First-principles data

KBa2BiO5 [Immm] by r2SCAN+rVV10 -> cell volume V (18 atoms) 334.0 Å³
TmMn₂Sn₂ [No. 139] by HSE06 hybrid DFT (remark: doubtful: it relaxed to a cell whose proportions differ from the given one's by over 8%) -> cell volume V 248.7 Å³, number of formula units Z 2
Ga₈C [No. 194] by r2SCAN meta-GGA -> cell volume V (18 atoms) 313.4 Å³
LiTa₄C₅ [No. 87] by r2SCAN meta-GGA -> cell volume V 218.4 Å³, number of atoms in the cell 20
ZrNbP₂ [No. 160] by HSE06 hybrid DFT -> cell volume V (hexagonal axes, Z = 3) 204.4 Å³
AsSbSe₂Te [No. 10] by DFT-LDA -> cell volume V (Z = 2) 260.0 Å³
BaPbSn₂O₆ [No. 25] by PBE+D3(BJ) -> cell volume V 145.0 Å³, number of formula units Z 1
AcNiGe [P4/nmm] by r2SCAN+rVV10 -> cell volume V 134.0 Å³, number of atoms in the cell 6
HfMo₂SiC₄ [No. 156] by optB86b-vdW -> cell volume V (Z = 1) 102.1 Å³
cubic SrMoO3 [Pm-3m] by SevenNet-0 (machine-learned potential) -> cell volume V (5 atoms) 67.95 Å³
MgSnBr₆ [No. 148] by PET-MAD-S 1.6 (machine-learned potential) -> cell volume V (hexagonal axes) 688.6 Å³, number of formula units Z 3
Zr₂MoNb₂N₅ [No. 160] by PET-OMAD-S (machine-learned potential) -> cell volume V (hexagonal axes, 30 atoms) 325.2 Å³
LaGdFe₂O₆ [No. 26] by r2SCAN+U -> cell volume V (20 atoms) 238.2 Å³
Rb₂LuAgCl₆ [No. 225] by TM -> cell volume V 1140 Å³, number of atoms in the cell 40
lithium metaphosphate [No. 167] by DFT (PBEsol) -> cell volume V (hexagonal axes, Z = 6) 318.1 Å³
Si₂MoVN₄ [No. 156] by DFT (PBEsol) -> cell volume V 81.55 Å³, number of formula units Z 1